Computed values

Crystal, Space group, Case, Method, Result
NbNi, #123, "(101) face, 13.2 Å film", BEEF-vdW, surface energy per unit area 2.25 J m⁻²
Sr4Zr3O10, #139, -, r²SCAN, atomic volume 14.8 A^3/atom
Rh2MgIn, #123, -, RPA@r²SCAN, ΔE_f -0.53 eV per atom
SrCaTi2SnO8, #8, -, MACE-MPA-0 (machine-learned potential), minimum optical phonon frequency ω_min at the Γ point (imaginary modes negative) -88.58 1/cm